{"formula": "hexagonal Y2CI", "sg": "#194", "xc": "PBEsol", "resistivity at 300 K [μΩ cm]": 43.7}
{"formula": "hexagonal Li3BiSe3", "sg": "#173", "xc": "PBE", "density [g/cm³]": 3.93, "cohesive energy [eV/atom]": 3.05}
{"formula": "tetragonal LiLuO2", "sg": "#141", "xc": "PBEsol", "lowest optical phonon at the zone centre (negative if imaginary) [cm⁻¹]": 119.8}
{"formula": "triclinic LaFeSbO6", "sg": "#1", "xc": "r2SCAN", "density [g/cm³]": 5.78, "energy above competing phases [meV/atom]": 10, "cohesive energy [eV/atom]": 5.31}
{"formula": "trigonal magnesium germanium nitride", "sg": "#156", "xc": "r2SCAN+D3(BJ)", "formation energy [eV/atom]": -0.59}
{"formula": "rhombohedral Na5Co2Al3O10", "sg": "#166", "xc": "r2SCAN+rVV10", "formation energy [eV/atom]": -2.35}
{"formula": "(001)-oriented orthorhombic DyIrGe2 surface", "sg": "#71", "xc": "RPBE", "adsorption energy of H by RPBE [eV]": -0.31, "adsorption energy of CH3 by RPBE [eV]": 0.50, "adsorption energy of H less that of CH3 by RPBE [eV]": -0.81}
{"formula": "hexagonal Ru3B4", "sg": "#194", "xc": "phonons alone in r2SCAN, at 300 K", "mean free path of electrons at 300 K in r2SCAN [nm]": 21.9}